DFT results

Calculations on tetragonal CaCs2F2H2 (space group #139) with r²SCAN yield a Ca–F nearest-neighbor distance of 2.27 Å, a Ca–H nearest-neighbor distance of 2.30 Å and a Cs–H nearest-neighbor distance of 3.16 Å.

With r²SCAN, we obtain for orthorhombic B6ReY2 (space group #55) a colour parameter L* of 70, a redness (a*) of -1, a CIELAB b* (+ yellow, − blue) of -1 and a CIELAB chroma C* of 2.

With WC, we obtain for Sb2AlNAs2 (space group P-3m1) a density of states within about 0.2 eV of the Fermi energy of 0.261 states/eV per atom.

With r²SCAN, we obtain for MgCdS2 (space group P3m1) an electron DOS mass mde of 0.23 m_e, a conduction-band effective DOS at 300 K of 2.7e+18 cm⁻³, a ΔE to next CB of 1.79 eV, a mh* of 1.3 m_e, a hole density-of-states effective mass of 2.4 m_e and a valence-band effective DOS at 300 K of 9.1e+19 cm⁻³.

With HSE, we obtain for trigonal AgF6TiTl (space group #143) a calculated minimum direct band gap of 4.88 eV, a calculated Eg (with SOC) of 4.73 eV and a calculated minimum direct band gap with spin-orbit coupling of 4.83 eV.

With r²SCAN+U, we obtain for cubic CrF6Fr2Rb (space group #225) an electric field gradient (EFG) Vzz at francium nuclei of 0.00 ×10²¹ V/m², an electric field gradient (EFG) Vzz at rubidium nuclei of 0.00 ×10²¹ V/m², an electric field gradient (EFG) Vzz at chromium nuclei of 0.00 ×10²¹ V/m², an electric field gradient (EFG) Vzz at fluorine nuclei of 7.25 ×10²¹ V/m² and a F quadrupolar asymmetry parameter ηQ of 0.00.

Calculations on tetragonal SrTe3 (space group #113) (at 1 GPa) with LDA yield a volume of 29.7 A^3/atom.

With HSE06 + SOC, we obtain for electron transport in monoclinic F6Ge2Zn (space group #15) a maximum power factor divided by relaxation time at 300 K of 25 ×10¹⁰ W/(m K² s), a maximum power factor divided by relaxation time at 600 K of 40 ×10¹⁰ W/(m K² s) and a maximum power factor divided by relaxation time at 900 K of 44 ×10¹⁰ W/(m K² s).

Calculations on trigonal MoNbS6Ti (space group #156) with r²SCAN+rVV10 (remark: doubtful: it includes the strain energy of another functional's geometry) yield a formation energy per atom of -1.23 eV atom⁻¹.

Calculations on a neutral O vacancy (site 3 of 3) in Ca2CoTeO6 (space group P21/c) (40-atom cell) with GGA-PBEsol yield a net μ_spin per cell of 12 Bohr magnetons and a maximum local spin moment of 2.489 Bohr magnetons.

With r²SCAN+D3(BJ)-ATM, we obtain for monoclinic Ba2NbO6Sb (space group #12) a softest optical mode frequency at q = 0 (negative if unstable) of -195.8 cm-1, an orientationally averaged electronic relative permittivity εr,∞ of 6.193 and a polarization-averaged long-wavelength refractive index of 2.489.

Calculations on hexagonal MoSe6Te2W3 (space group #187) (at 300 K) with r²SCAN+rVV10 yield a median speed of the phonons responsible for heat conduction along the hardest heat-flow direction of 1.3 km/s and a median relaxation time of heat-carrying phonons along the lowest-κ direction of 140 ps.

Calculations on monoclinic Br3KLiTl (space group #11) with r²SCAN+rVV10 yield a calculated electronic band gap of 3.90 eV.

With r²SCAN, we obtain for orthorhombic Ag7Al2Ga2 (space group #44) an Ag–Al nearest-neighbor distance of 2.65 Å and an Ag–Ga nearest-neighbor distance of 2.68 Å.

With r²SCAN+rVV10, we obtain for orthorhombic Ca3Cu2 (space group #36) a calculated electronic band gap of 0.00 eV.

Calculations on orthorhombic B2CdO4 (space group #66) with GGA-PBEsol yield a calculated electronic band gap of 3.07 eV.

Calculations on rhombohedral BaF6Pb (space group #148) with r²SCAN yield a n(Ba 5p) per atom summed over filled states of 6.0, a centroid of the occupied Ba 5p PDOS (E_VBM = 0) of -8.13 eV, a n(Pb 6s) per atom summed over filled states of 0.8, a centroid of the occupied Pb 6s PDOS (E_VBM = 0) of -5.60 eV, a n(Pb 6p) per atom summed over filled states of 0.7 and a centroid of the occupied Pb 6p PDOS (E_VBM = 0) of -2.48 eV.

Calculations on the (0001) facet of hexagonal C2N2NaW3 (space group #194) (slab: large) with learned potential, on a structure that it relaxed and DFT didn't yield a MLIP adsorption energy of O (MLIP-relaxed structure, no DFT relaxation) of 0.82 eV.

Calculations on the Al_Si defect in orthorhombic GeMg2N4Si (space group #31) with r²SCAN with HSE06 band edges (remark: further charges may be stable) yield an E_ZPL (electron capture, initial charge 0) of 2.95 eV, a Franck–Condon shift for electron capture at charge 0 of 0.61 eV, a mean energy of the phonons coupled to electron capture by a center of charge 0 of 68 meV, a Huang–Rhys factor S (lower bound, electron capture, q = 0) of 9.0, a classical electron capture barrier ΔEb (initial charge 0) of 2.26 eV and an emission maximum assuming radiative electron capture by a center of charge 0 of 2.34 eV.

Calculations on orthorhombic La2S4Zn (space group #62) with r²SCAN+rVV10 yield an E_hull of 95 meV atom⁻¹, a cohesive energy (E_coh) of 5.20 eV atom⁻¹ and a D_calc of 4.11 g cm⁻³.

Calculations on TiNb2WP4 (space group Pmm2) with PET-OMat-S (machine-learned potential) yield a softest optical mode frequency at q = 0 (negative if unstable) of 89.29 cm-1.

With r²SCAN+rVV10, we obtain for C16H16ClNO3S (space group P21) a n(C 2p) per atom summed over filled states of 2.7, a centroid of the occupied C 2p PDOS (E_VBM = 0) of -5.05 eV, a n(H 1s) per atom summed over filled states of 0.7, a centroid of the occupied H 1s PDOS (E_VBM = 0) of -5.36 eV, a n(O 2p) per atom summed over filled states of 4.4 and a centroid of the occupied O 2p PDOS (E_VBM = 0) of -4.01 eV.

With r²SCAN, we obtain for the (001) facet of orthorhombic LaPtZn3 (space group #63) (top layer 2 Zn, then LaPtZn) a work function of 4.07 eV.

Calculations on Re on W's site next to interstitial H in 2H-WS2 (space group P63/mmc) with r²SCAN yield a metastable (+2/+1) charge transition level above the VBM of 0.11 eV and a metastable (+1/0) charge transition level above the VBM of 0.04 eV.